Compound; Space group; Method; Result
Ca₂N; R3̄m; r²SCAN+rVV10; "least plasma energy over polarisations 0.90 eV; share of sunlight that a flat surface absorbs 67 %; plasmonic quality −ε1/ε2 at 1550 nm 4.44; reflectance at 1550 nm 66 %; transmittance of daylight through a film 10 nm thick 68 %; contrast of the reflectance between polarisations at 1550 nm 76 points"
RhBa₂Ge; P4/nmm; DFT (r2SCAN); net moment 0.1 μB per atom